Formula, Symmetry, Method, Plasma frequency ω_p [eV], Root mean square (RMS) electron velocity on the Fermi surface [×10⁵ m/s], Bulk resistivity × electron mean free path [×10⁻¹⁶ Ω m²], "ω_p,min [eV]", Plasma frequency along the direction where it is highest [eV], ρλ along the most favorable axis [×10⁻¹⁶ Ω m²]
Ac₂MnScO₆, P4/mmm, r2SCAN+U, 2.05, 6.19, 73.8, 0.90, 2.43, 53.4